According to r2SCAN with HSE06 band edges, V_Ca in MgCa₂Li₄Si₂N₆ in C2/m, #12 (in the growth that favours it most) has a charge-state +2 formation energy (EF at the VB maximum) of 3.55 eV, a charge-state +1 formation energy (EF at the VB maximum) of 4.45 eV, a charge-state -1 formation energy (EF at the VB maximum) of 5.95 eV and a charge-state -2 formation energy (EF at the VB maximum) of 6.31 eV.
At the r2SCAN meta-GGA level, Zn₅Au₄Ag₂ in C2/m, #12 shows a 4d orbital population per Ag atom (occupied states) of 9.9, a DOS-weighted average of E − EF over occupied Ag 4d states of -4.93 eV, a 5d orbital population per Au atom (occupied states) of 9.8, a DOS-weighted average of E − EF over occupied Au 5d states of -4.90 eV, a 3d orbital population per Zn atom (occupied states) of 10 and a DOS-weighted average of E − EF over occupied Zn 3d states of -7.70 eV.
According to r2SCAN+rVV10, I4₁/amd TiO₂ (101) deposited on Fdd2 Au₂O₃ (010) has a work of interfacial separation of 2.17 J/m^2, a shortest film–substrate distance of 2.00 Å and an interface dipole potential of 0.168 eV.
According to r2SCAN and r2SCAN+rVV10, NbS2Cl2 in C2/m has a highest LO frequency of the IR-active modes of 595 cm⁻¹.
At the HSE06 hybrid DFT level, SnThRb₂Te₄ in P2/m, #10 shows a calculated E_gap of 1.37 eV.
At the HSE06 with spin–orbit coupling level, holes in Li2VO2(PO4) in Pna21 (remark: The holes are so heavy that they may hop rather than move in bands, which the calculation assumes) shows a thermoelectric power (TEP) at 900 K with doping of 1e+18 per cubic centimetre of 850 μV K⁻¹, a thermoelectric power (TEP) at 900 K with doping of 1e+19 per cubic centimetre of 652 μV K⁻¹, a thermoelectric power (TEP) at 900 K with doping of 1e+20 per cubic centimetre of 453 μV K⁻¹ and a thermoelectric power (TEP) at 900 K with doping of 1e+21 per cubic centimetre of 256 μV K⁻¹.
According to DFT (PBEsol), B₁₃O₂ in R3̄m, #166 has a cell volume per atom of 7.3 Å3/atom.
At the HSE06 with spin–orbit coupling level, conduction electrons in V₃LaO₉ in P2₁/m, #11 shows a thermoelectric power (TEP) at 600 K with doping of 1e+18 per cubic centimetre of -778 μV K⁻¹, a thermoelectric power (TEP) at 600 K with doping of 1e+19 per cubic centimetre of -580 μV K⁻¹, a thermoelectric power (TEP) at 600 K with doping of 1e+20 per cubic centimetre of -382 μV K⁻¹ and a thermoelectric power (TEP) at 600 K with doping of 1e+21 per cubic centimetre of -185 μV K⁻¹.
At the r2SCAN meta-GGA level, Co₅Fe₂Ti in I4/mmm, #139 shows a cell volume per atom of 11.7 Å3/atom.
At the HSE06 hybrid DFT level, Mg on B's site next to a vacancy of B in BN in F-43m (remark: Mg_B–v_B(-4) may not be converged; Mg_B–v_B can rearrange into a lower defect; v_B(-3) may not be converged) shows a binding energy of the complex (positive if bound) for Fermi level at the conduction band minimum of -1.77 eV.
At the r2SCAN meta-GGA level, SnAlAu₃Ca in C2/c, #15 shows a real part of the relative permittivity at 633 nm of -15 and an imaginary permittivity ε″ at 633 nm of 21.
According to r2SCAN meta-GGA, Sr3Hf2TiO9 in P-3m1 has a me* in the ab plane of 0.88 m0 and an effective electron mass in the c direction of 0.92 m0.